Calculated properties

compound & space group & case & theory & result \\
\hline
Au3NbTe4 & P-43m & temperature: 900, carriers: electrons, doping: 19 & AMSET, without screening, in r2SCAN with spin-orbit coupling & AMSET electron drift mobility at T = 900 K 6 cm²/(V s); n-type Seebeck coefficient S (10¹⁹ cm⁻³, 900 K, AMSET) -605 μV K⁻¹; n-type PF_max at 900 K calculated with AMSET 22.2 μW/(cm K²) \\
AgCuSc2Te4 & R3m & temperature: 900, bands: hse06, carriers: electrons, doping: 19 & AMSET without the carriers' screening of phonons (r2SCAN's bands fitted to HSE06's, with spin-orbit coupling) & AMSET electron drift mobility at T = 900 K 12 cm²/(V s); electron mobility μe at 900 K along the second-highest-mobility axis (AMSET) 15 cm²/(V s); fraction of electron scattering due to polar phonons in the pure crystal at 900 K 93 %; intrinsic electron–polar-phonon scattering rate at 900 K 179.3 per ps; AMSET-calculated mobility at 900 K for an electron concentration of 10¹⁹ cm⁻³ 11 cm²/(V s); electron conductivity σn at 900 K (10¹⁹ electrons/cm³, AMSET) 19 S/cm \\
dolomite-type MgSn(BO3)2 & - & - & AMSET without the carriers' screening of phonons (r2SCAN's bands fitted to HSE06's, with spin-orbit coupling) & AMSET electron drift mobility at T = 900 K 4 cm²/(V s); n-type PF_max at 900 K calculated with AMSET 2.0 μW/(cm K²); n-type Seebeck coefficient S (10¹⁹ cm⁻³, 900 K, AMSET) -379 μV K⁻¹; peak dimensionless figure of merit for electron carriers at 900 K with an assumed phonon thermal conductivity κph 0.16; electron mobility μe at 900 K along the second-highest-mobility axis (AMSET) 5 cm²/(V s); intrinsic electron–polar-phonon scattering rate at 900 K 587.5 per ps \\
Au3Ge5P6 & I-43m & temperature: 900, bands: hse06, carriers: electrons, doping: 19 & AMSET without the carriers' screening of phonons (r2SCAN's bands fitted to HSE06's, with spin-orbit coupling) & AMSET electron drift mobility at T = 900 K 288 cm²/(V s); electron mobility μe at 900 K along the second-highest-mobility axis (AMSET) 288 cm²/(V s); fraction of electron scattering due to polar phonons in the pure crystal at 900 K 93 %; intrinsic electron–polar-phonon scattering rate at 900 K 20.4 per ps; AMSET-calculated mobility at 900 K for an electron concentration of 10¹⁹ cm⁻³ 222 cm²/(V s); electron conductivity σn at 900 K (10¹⁹ electrons/cm³, AMSET) 361 S/cm \\